DFT results

## PtZr3S6Se2 (space group R-3m)
r2SCANh results
volume of the unit cell (hexagonal axes, Z = 3): 840.2 Å³